Computed values

| Compound | Symmetry | Case | Functional | Remark | Result |
|---|---|---|---|---|---|
| AgAl2S3I | Cm | - | mBJ | doubtful | harmonic mean of the directional hole effective masses 1.240 mₑ |
| B2 PdIn | - | neutral In vacancy defect (VIn), In-rich | r²SCAN | ends as Pd on In's site beside a vacancy of Pd | unrelaxed defect formation energy 1.70 eV; Δμ_tot 0.0 μB |
| AgIn2AsTe2 | Cc | - | r2SCAN+rVV10 | - | net magnetization 0.00 μB/atom |
| orthorhombic YAuSe₂ | Pmn2₁, orthorhombic | - | r2SCAN+rVV10 | - | energy spacing of the two uppermost valence bands 0.33 eV |
| θ-Al₂O₃ | C2/m, monoclinic | defect pair of Ga on the Al site and N on the O site (GaAl–NO) | HSE06 | - | metastable E(+2/+3) - E_VBM 0.42 eV; metastable E_CBM - E(+2/+3) 6.15 eV |
| triclinic Ag₂HgGeSOTe₂ | P1, triclinic | biaxial ε∥ = +1%, (001) plane | PBEsol | - | E_strain 0.534 meV atom⁻¹; average in-plane stress (tensile positive) 0.397 GPa |
| orthorhombic SrZrO₃ | Pnma, orthorhombic | O 1s core level, reference: IrO2, in space group 136 | r²SCAN | - | electron binding energy with the valence band edge Ev taken as zero 527.44 eV; chemical shift of the core level -2.56 eV; initial-state CLS -4.09 eV; core-level shift due to final-state effects 1.53 eV |
| tetragonal RuIrAu₂ | I4̄m2, tetragonal | - | PBEsol | - | softest optical mode frequency at q = 0 (negative if unstable) 116.2 cm^-1 |